crystal, symmetry, theory, bulk modulus B [GPa], observed
SrAu4Sn, No. 216, r2SCAN meta-GGA, 93, -
AgHg2AlSe4, No. 121, PET-OMat-S (machine-learned potential), 46, -
DyZn, Pm-3m, r2SCAN meta-GGA, 66, -
InMo3Te3, No. 176, r²SCAN+rVV10, 42, -
Ce2Co2Ge2C, No. 12, r2SCAN meta-GGA, 84, -
zinc-blende AlSb, -, r²SCAN+rVV10, 57, bulk modulus = 56 GPa
BaAg2InSn, No. 119, DFT (PBEsol), 54, -
FeTi3(PO4)6, No. 146, r²SCAN+U, 47, -
Sr3TaAs3O, No. 62, r²SCAN+rVV10, 50, -
CaAuScSe3, No. 11, r2SCAN meta-GGA, 56, -
Pr2Mn3CoGe4, No. 115, r2SCAN meta-GGA, 91, -
Sc5MgAg6, No. 71, r2SCAN meta-GGA, 84, -